chalcopyrite copper indium sulfide (I-42d) by self-consistent phonons (a learned potential corrected by r2SCAN, on DFT's structure as the potential relaxed it when warm) => onset temperature of phonon stability (SCPH, ML potential corrected to r²SCAN) 0.0 K, anharmonicity score at room temperature for classical nuclei from SCPH with an r²SCAN-corrected ML potential 0.27, SCPH static frequency of the lowest cell-doubling phonon at room temperature with an r2SCAN-corrected MLIP 50 cm^-1, static ω(Γ) of the lowest optical branch at room temperature (SCPH, ML potential corrected to r2SCAN) 67 cm^-1, static frequency of the lowest zone-center optical phonon, if polar, at room temperature (SCPH, r2SCAN-corrected potential) 67 cm^-1, SCPH lowest static phonon frequency of the superlattice at room temperature with an interatomic potential corrected to the r2SCAN level 34 cm^-1